* Mn₃Fe₆Al₃C₂ (P4/mmm): r2SCAN E_f -0.07 eV atom⁻¹
* Cu₂ZnSiPo₄ (I4̄): HSEsol E_f -0.05 eV atom⁻¹
* LuTaC₂ (R3̄m): r2SCAN E_f -0.75 eV atom⁻¹
* BaCoTi₂O₆ (Pmmm): r2SCAN+U E_f -2.82 eV atom⁻¹